Crystal	Symmetry	System	Functional	Remark	Result
Sr6TiIr2O12	C2/m	-	r2SCAN meta-GGA	has imaginary modes; may be too low, without LO-TO splitting	maximum phonon wavenumber 831 cm⁻¹
WC-type vanadium nitride	-	partner: Zn(0001), face: (1 0 1)	r²SCAN+rVV10	-	adhesion energy per unit area on Zn(0001) calculated with r2SCAN+rVV10 2.56 J/m^2
potassium chloride (100) deposited on cesium hydride (100), fit 2	-	-	r²SCAN+rVV10 with HSE06 band edges	-	VBM of KCl relative to CsH -3.37 eV; CBM of KCl relative to CsH -0.00249 eV
ScPtZn2	Fm-3m	-	r2SCAN meta-GGA	-	C11 154 GPa; C12 134 GPa; C44 106 GPa
RbAgInF6	C2	-	r2SCAN meta-GGA	-	frequency of the lowest Γ-point optical mode (negative values denote imaginary frequencies) 56.19 cm⁻¹
C5FeSe5	C2/c	+1% biaxial strain in the (100) plane	HSE06 hybrid DFT	-	electron effective mass m* 2.60 m_e
ordered Sr0.5Ca0.5MgSn	P3m1	holes	HSE06+SOC	-	Seebeck coefficient α for a doping density of 1e+18/cm³ at 900 K -50 μV K⁻¹; Seebeck coefficient α for a doping density of 1e+19/cm³ at 900 K -49 μV K⁻¹; Seebeck coefficient α for a doping density of 1e+20/cm³ at 900 K -37 μV K⁻¹; Seebeck coefficient α for a doping density of 1e+21/cm³ at 900 K 52 μV K⁻¹
uranyl fluoride	R-3m	-	HSE06 hybrid DFT	-	calculated Eg^dir 5.00 eV; calculated energy gap including spin-orbit interaction 4.50 eV; calculated smallest direct gap including spin–orbit coupling (SOC) 4.50 eV